At the r²SCAN level, VTi2Na3Se6 in #12 shows a cell volume V of 508.1 Å³ and a number of formula units Z of 2.
At the r²SCAN+rVV10 level, Ce3LiRb4S8 in #166 shows a unit cell volume (hexagonal axes) of 1339 Å³, a number of formula units Z of 3 and a volume per atom of 27.89 Å³.
According to GGA-PBE, WTm2O6 in #149 has a conventional cell volume (9 atoms) of 120.1 Å³ and a volume per atom of 13.34 Å³.
At the MACE-MPA-0 (machine-learned potential) level, Ga3CeB3 in #160 shows a unit-cell volume (hexagonal axes, Z = 3) of 365.0 Å³.
At the BLYP level, C15 Pt2Ce shows a unit cell volume (Z = 8) of 502.1 Å³.
At the GGA-PBE level, rock-salt BiSc shows a volume of the unit cell (Z = 4) of 219.4 Å³.
According to r²SCAN, PtMnCdO6 in #163 has a unit-cell volume (18 atoms) of 209.3 Å³.
At the r²SCAN level, KRbCl2 in #166 shows a volume of the unit cell (hexagonal axes) of 402.7 Å³, a number of formula units Z of 3 and a volume per atom of 33.56 Å³.
According to HSE06, CoSrNaH6 in #216 has a volume of the conventional unit cell (Z = 4) of 378.8 Å³ and a volume per atom of 10.52 Å³.
At the rev-vdW-DF2 level, AgBO2 in I-42d shows a unit-cell volume of 148.8 Å³ and a number of formula units Z of 4.
According to r²SCAN+U, Cr2NiO4 in #46 has a unit cell volume (28 atoms) of 289.0 Å³.
At the BEEF-vdW level, Ag2ZnSiSe2Te2 in Fmm2 shows a unit cell volume of 915.4 Å³, a number of formula units Z of 4 and a volume per atom of 28.61 Å³.
At the LDA level, GaNaO2 in #122 (remark: doubtful: it relaxed to a cell whose proportions differ from the given one's by over 8%) shows a unit cell volume of 197.6 Å³ and a number of atoms in the cell of 16.
At the LDA level, HgSiF6 in #123 shows a unit-cell volume (Z = 1) of 139.1 Å³.
At the GGA-PBEsol level, V2Cu2Se3S3 in #6 shows a unit cell volume (10 atoms) of 175.6 Å³ and a volume per atom of 17.56 Å³.
At the r²SCAN level, InCu2 in #63 shows a unit-cell volume (12 atoms) of 179.7 Å³.